{"compound": "TlIBr₂", "space_group": "#166", "method": "r2SCAN+rVV10", "ΔH_f [eV per atom]": -0.4}
{"compound": "potassium azide", "space_group": "#58", "observed": "KN3 (I4/mcm): formation enthalpy = -0.33 kcal/mol", "method": "PBE0", "ΔH_f [eV per atom]": -0.1}
{"compound": "MnNiGaSb", "space_group": "P3m1", "method": "r2SCAN+rVV10", "ΔH_f [eV per atom]": -0.2}
{"compound": "Hf₄AlNbC₆", "space_group": "#5", "method": "r2SCAN", "remark": "doubtful: it includes the strain energy of another functional's geometry", "ΔH_f [eV per atom]": -0.8}
{"compound": "CsLuO₂", "space_group": "#152", "method": "r2SCAN", "ΔH_f [eV per atom]": -2.8}
{"compound": "Rh₅Ga₃", "space_group": "#55", "method": "PBE", "ΔH_f [eV per atom]": -0.5}
{"compound": "Zr₂WGe₂", "space_group": "#127", "method": "r2SCAN", "ΔH_f [eV per atom]": -0.6}
{"compound": "Zn2B2O5", "space_group": "P-1", "method": "r2SCAN", "ΔH_f [eV per atom]": -2.2}
{"compound": "PdTcBr₆", "space_group": "#12", "method": "r2SCAN+rVV10", "ΔH_f [eV per atom]": -0.5}
{"compound": "Sr2GeTe", "space_group": "Cmcm", "method": "r2SCAN", "ΔH_f [eV per atom]": -1.3}
{"compound": "TlWO₃", "space_group": "#221", "method": "PBEsol", "ΔH_f [eV per atom]": -1.7}
{"compound": "Li₃AsSe₄", "space_group": "#215", "method": "r2SCAN", "ΔH_f [eV per atom]": -0.8}